We ran r²SCAN with the coupling to phonons on Zr6ON2 in Pnnm and found that its γ (r2SCAN) is 23.11 mJ/(mol K²).